Simulation summary

dichromium phosphide (Cr2P) (P-62m, hexagonal)
functional: r2SCAN
energy above the ground-state hull: 0.0 meV/atom
cohesive energy (E_coh): 3.86 eV/atom
electronic density of states at the Fermi level N(E_F): 0.59 per eV per atom
band value of the electronic specific heat coefficient: 4.14 mJ/(mol K²)
crystal density: 5.66 g cm⁻³

Ba3SrAm2Ir2O12 (P-4, tetragonal)
functional: r2SCAN
energy above the ground-state hull: 8 meV/atom
cohesive energy (E_coh): 5.51 eV/atom
electronic density of states at the Fermi level N(E_F): 0.28 per eV per atom
band value of the electronic specific heat coefficient: 13.4 mJ/(mol K²)
crystal density: 8.85 g cm⁻³
SOC-corrected formation energy: -2.520 eV/atom

Ba5GaAt5 (C2/m, monoclinic)
functional: r²SCAN+rVV10
energy above the ground-state hull: 21 meV/atom
electronic density of states at the Fermi level N(E_F): 0.12 per eV per atom
band value of the electronic specific heat coefficient: 3.0 mJ/(mol K²)
crystal density: 5.48 g cm⁻³
SOC-corrected formation energy: -1.252 eV/atom

LiRuPdIn intermetallic (F-43m, cubic)
functional: PBEsol+DMFT
electronic specific heat coefficient C_el/T: 11.188 mJ/(mol K²)